Simulation summary

DFT-r2SCAN run on LiLa2Rh4P3 (P-4m2) finished: unscreened plasma energy of the conduction electrons = 2.63 eV, smallest eigenvalue of the unscreened plasma frequency tensor = 1.75 eV, lowest plasmon excitation energy = 15.14 eV, solar absorptivity of the opaque material = 50 %, light transmittance τv of a 10 nm layer = 30 %, width of the photon-energy range with hyperbolic dispersion = 0.00 eV
DFT-r2SCAN run on CoNiPdPt (I-4m2) finished: unscreened plasma energy of the conduction electrons = 5.99 eV, smallest eigenvalue of the unscreened plasma frequency tensor = 5.87 eV, quasi-static Q_LSPR (−ε1/ε2) at 633 nm = 0.39, solar absorptivity of the opaque material = 29 %, light transmittance τv of a 10 nm layer = 16 %, width of the photon-energy range with hyperbolic dispersion = 0.00 eV
DFT-r2SCAN run on Y3Pd2Ag3 (P-62m) finished: unscreened plasma energy of the conduction electrons = 3.88 eV, smallest eigenvalue of the unscreened plasma frequency tensor = 3.73 eV, lowest plasmon excitation energy = 10.81 eV, quasi-static Q_LSPR (−ε1/ε2) at 633 nm = 0.49, solar absorptivity of the opaque material = 39 %, light transmittance τv of a 10 nm layer = 39 %
DFT-r2SCAN run on TaSe4 (P4/mcc) finished: unscreened plasma energy of the conduction electrons = 2.87 eV, smallest eigenvalue of the unscreened plasma frequency tensor = 2.25 eV, lowest plasmon excitation energy = 1.25 eV, extent of the optically clear region above the plasmon energy = 0.00 eV, solar absorptivity of the opaque material = 60 %, light transmittance τv of a 10 nm layer = 36 %
r2SCAN+rVV10 run on Sc5Bi4Te (I4/m) finished: unscreened plasma energy of the conduction electrons = 3.06 eV, lowest plasmon excitation energy = 15.63 eV, solar absorptivity of the opaque material = 57 %, light transmittance τv of a 10 nm layer = 28 %, width of the photon-energy range with hyperbolic dispersion = 0.00 eV, mean ε2 over 800–2500 nm (interband only, no Drude term) = 11
DFT-r2SCAN run on Mg6AuGa2 (Immm) finished: unscreened plasma energy of the conduction electrons = 4.67 eV, smallest eigenvalue of the unscreened plasma frequency tensor = 4.33 eV, lowest plasmon excitation energy = 10.76 eV, quasi-static Q_LSPR (−ε1/ε2) at 633 nm = 1.4, solar absorptivity of the opaque material = 29 %, light transmittance τv of a 10 nm layer = 42 %
DFT-r2SCAN run on Ti2MoTc3 (P4/mmm) finished: unscreened plasma energy of the conduction electrons = 5.58 eV, smallest eigenvalue of the unscreened plasma frequency tensor = 5.13 eV, lowest plasmon excitation energy = 11.05 eV, quasi-static Q_LSPR (−ε1/ε2) at 633 nm = 0.07, solar absorptivity of the opaque material = 37 %, light transmittance τv of a 10 nm layer = 15 %
DFT-r2SCAN run on Sc2SbSe (R-3m) finished: unscreened plasma energy of the conduction electrons = 4.12 eV, smallest eigenvalue of the unscreened plasma frequency tensor = 3.97 eV, lowest plasmon excitation energy = 17.11 eV, solar absorptivity of the opaque material = 58 %, light transmittance τv of a 10 nm layer = 43 %, width of the photon-energy range with hyperbolic dispersion = 0.00 eV
DFT-r2SCAN run on Sc4SnBiN2 (P-6m2) finished: unscreened plasma energy of the conduction electrons = 4.36 eV, smallest eigenvalue of the unscreened plasma frequency tensor = 1.86 eV, lowest plasmon excitation energy = 13.65 eV, quasi-static Q_LSPR (−ε1/ε2) at 633 nm = 0.10, solar absorptivity of the opaque material = 42 %
DFT-r2SCAN run on BaNi2Si2 (I4/mmm) finished: unscreened plasma energy of the conduction electrons = 4.87 eV, smallest eigenvalue of the unscreened plasma frequency tensor = 3.49 eV, lowest plasmon excitation energy = 12.15 eV, quasi-static Q_LSPR (−ε1/ε2) at 633 nm = 0.79, solar absorptivity of the opaque material = 44 %, light transmittance τv of a 10 nm layer = 49 %
DFT-r2SCAN run on LaPtAl4 (Cmcm) finished: unscreened plasma energy of the conduction electrons = 4.19 eV, smallest eigenvalue of the unscreened plasma frequency tensor = 2.96 eV, lowest plasmon excitation energy = 14.69 eV, quasi-static Q_LSPR (−ε1/ε2) at 633 nm = 0.22, solar absorptivity of the opaque material = 39 %, light transmittance τv of a 10 nm layer = 22 %
DFT-r2SCAN run on CaCo2N2 (I4/mcm) finished: unscreened plasma energy of the conduction electrons = 2.47 eV, smallest eigenvalue of the unscreened plasma frequency tensor = 0.67 eV, lowest plasmon excitation energy = 12.39 eV, solar absorptivity of the opaque material = 54 %, width of the photon-energy range with hyperbolic dispersion = 0.35 eV
DFT-r2SCAN run on Ca7Pt2Ag2 (Imm2) finished: unscreened plasma energy of the conduction electrons = 3.16 eV, smallest eigenvalue of the unscreened plasma frequency tensor = 3.09 eV, lowest plasmon excitation energy = 9.53 eV, quasi-static Q_LSPR (−ε1/ε2) at 633 nm = 1.3, solar absorptivity of the opaque material = 36 %, light transmittance τv of a 10 nm layer = 52 %
DFT-r2SCAN run on MnRh2Zn (Fm-3m) finished: unscreened plasma energy of the conduction electrons = 4.31 eV, quasi-static Q_LSPR (−ε1/ε2) at 633 nm = 0.04, solar absorptivity of the opaque material = 39 %, light transmittance τv of a 10 nm layer = 22 %, mean ε2 over 800–2500 nm (interband only, no Drude term) = 46
DFT-r2SCAN run on Sr2PdAu3 (Pmm2) finished: unscreened plasma energy of the conduction electrons = 4.56 eV, smallest eigenvalue of the unscreened plasma frequency tensor = 3.71 eV, lowest plasmon excitation energy = 6.87 eV, solar absorptivity of the opaque material = 51 %, light transmittance τv of a 10 nm layer = 43 %, width of the photon-energy range with hyperbolic dispersion = 0.00 eV
DFT-r2SCAN run on YbCuSb2 (P4/nmm) finished: unscreened plasma energy of the conduction electrons = 4.18 eV, smallest eigenvalue of the unscreened plasma frequency tensor = 2.60 eV, quasi-static Q_LSPR (−ε1/ε2) at 633 nm = 0.73, solar absorptivity of the opaque material = 39 %, light transmittance τv of a 10 nm layer = 55 %, mean ε2 over 800–2500 nm (interband only, no Drude term) = 42
DFT-r2SCAN run on LaCu2InSi (P4/nmm) finished: unscreened plasma energy of the conduction electrons = 5.05 eV, smallest eigenvalue of the unscreened plasma frequency tensor = 4.58 eV, lowest plasmon excitation energy = 13.61 eV, solar absorptivity of the opaque material = 44 %, light transmittance τv of a 10 nm layer = 28 %, width of the photon-energy range with hyperbolic dispersion = 0.00 eV
DFT-r2SCAN run on Hf2Ir5Sn (Pbam) finished: unscreened plasma energy of the conduction electrons = 2.57 eV, smallest eigenvalue of the unscreened plasma frequency tensor = 1.85 eV, lowest plasmon excitation energy = 14.32 eV, solar absorptivity of the opaque material = 46 %, light transmittance τv of a 10 nm layer = 16 %, width of the photon-energy range with hyperbolic dispersion = 0.00 eV
DFT-r2SCAN run on ThCd2Pb (P4/mmm) finished: unscreened plasma energy of the conduction electrons = 5.15 eV, smallest eigenvalue of the unscreened plasma frequency tensor = 5.09 eV, lowest plasmon excitation energy = 11.72 eV, quasi-static Q_LSPR (−ε1/ε2) at 633 nm = 0.74, solar absorptivity of the opaque material = 33 %, light transmittance τv of a 10 nm layer = 31 %
DFT-r2SCAN run on PdRhIrS4 (Imma) finished: unscreened plasma energy of the conduction electrons = 2.48 eV, smallest eigenvalue of the unscreened plasma frequency tensor = 2.35 eV, lowest plasmon excitation energy = 21.70 eV, solar absorptivity of the opaque material = 57 %, light transmittance τv of a 10 nm layer = 33 %, width of the photon-energy range with hyperbolic dispersion = 0.00 eV
DFT-r2SCAN run on ScHfGa2 (Amm2) finished: unscreened plasma energy of the conduction electrons = 3.84 eV, smallest eigenvalue of the unscreened plasma frequency tensor = 2.66 eV, lowest plasmon excitation energy = 14.42 eV, solar absorptivity of the opaque material = 48 %, light transmittance τv of a 10 nm layer = 34 %, width of the photon-energy range with hyperbolic dispersion = 0.00 eV
DFT-r2SCAN run on Sr4Au9Al13 (P-6m2) finished: unscreened plasma energy of the conduction electrons = 3.87 eV, smallest eigenvalue of the unscreened plasma frequency tensor = 2.72 eV, lowest plasmon excitation energy = 13.48 eV, quasi-static Q_LSPR (−ε1/ε2) at 633 nm = 0.77, solar absorptivity of the opaque material = 32 %, light transmittance τv of a 10 nm layer = 35 %
DFT-r2SCAN run on VWCr2 (Fm-3m) finished: unscreened plasma energy of the conduction electrons = 5.82 eV, lowest plasmon excitation energy = 11.02 eV, solar absorptivity of the opaque material = 41 %, light transmittance τv of a 10 nm layer = 11 %, mean ε2 over 800–2500 nm (interband only, no Drude term) = 22
DFT-r2SCAN run on Ag12ZnAl3 (P4/mmm) finished: unscreened plasma energy of the conduction electrons = 7.75 eV, smallest eigenvalue of the unscreened plasma frequency tensor = 7.38 eV, quasi-static Q_LSPR (−ε1/ε2) at 633 nm = 1.5, solar absorptivity of the opaque material = 17 %, light transmittance τv of a 10 nm layer = 37 %, width of the photon-energy range with hyperbolic dispersion = 0.00 eV
DFT-r2SCAN run on Mg6Ni16Si7 (Fm-3m) finished: unscreened plasma energy of the conduction electrons = 2.42 eV, lowest plasmon excitation energy = 19.93 eV, quasi-static Q_LSPR (−ε1/ε2) at 633 nm = 0.57, solar absorptivity of the opaque material = 37 %, light transmittance τv of a 10 nm layer = 31 %, mean ε2 over 800–2500 nm (interband only, no Drude term) = 51
r2SCAN+rVV10 run on AgAuSnSe4 (Imma) finished: unscreened plasma energy of the conduction electrons = 2.34 eV, smallest eigenvalue of the unscreened plasma frequency tensor = 2.00 eV, lowest plasmon excitation energy = 16.15 eV, solar absorptivity of the opaque material = 62 %, light transmittance τv of a 10 nm layer = 53 %, width of the photon-energy range with hyperbolic dispersion = 0.00 eV
DFT-r2SCAN run on Ni3IrSb8 (P2/m) finished: unscreened plasma energy of the conduction electrons = 3.66 eV, smallest eigenvalue of the unscreened plasma frequency tensor = 2.83 eV, lowest plasmon excitation energy = 17.42 eV, solar absorptivity of the opaque material = 43 %, light transmittance τv of a 10 nm layer = 14 %, width of the photon-energy range with hyperbolic dispersion = 0.00 eV
DFT-r2SCAN run on AgAu2 (P-3m1) finished: unscreened plasma energy of the conduction electrons = 8.57 eV, smallest eigenvalue of the unscreened plasma frequency tensor = 8.37 eV, quasi-static Q_LSPR (−ε1/ε2) at 633 nm = 4.5, solar absorptivity of the opaque material = 17 %, light transmittance τv of a 10 nm layer = 53 %, width of the photon-energy range with hyperbolic dispersion = 0.00 eV
DFT-r2SCAN run on Sc8GeTe4Se3 (R-3m) finished: unscreened plasma energy of the conduction electrons = 3.04 eV, smallest eigenvalue of the unscreened plasma frequency tensor = 2.21 eV, lowest plasmon excitation energy = 17.26 eV, solar absorptivity of the opaque material = 57 %, light transmittance τv of a 10 nm layer = 49 %, width of the photon-energy range with hyperbolic dispersion = 0.45 eV
DFT-r2SCAN run on Ti2CuSi2 (C2/m) finished: unscreened plasma energy of the conduction electrons = 3.04 eV, smallest eigenvalue of the unscreened plasma frequency tensor = 2.74 eV, lowest plasmon excitation energy = 18.64 eV, solar absorptivity of the opaque material = 47 %, light transmittance τv of a 10 nm layer = 26 %, width of the photon-energy range with hyperbolic dispersion = 0.00 eV
DFT-r2SCAN run on Au4In2SnBi (Fmmm) finished: unscreened plasma energy of the conduction electrons = 8.36 eV, smallest eigenvalue of the unscreened plasma frequency tensor = 8.15 eV, lowest plasmon excitation energy = 9.86 eV, quasi-static Q_LSPR (−ε1/ε2) at 633 nm = 0.93, solar absorptivity of the opaque material = 16 %, light transmittance τv of a 10 nm layer = 15 %
DFT-r2SCAN run on SrIrIn3 (P21/m) finished: unscreened plasma energy of the conduction electrons = 3.93 eV, smallest eigenvalue of the unscreened plasma frequency tensor = 3.04 eV, lowest plasmon excitation energy = 11.74 eV, quasi-static Q_LSPR (−ε1/ε2) at 633 nm = 0.28, solar absorptivity of the opaque material = 39 %, light transmittance τv of a 10 nm layer = 32 %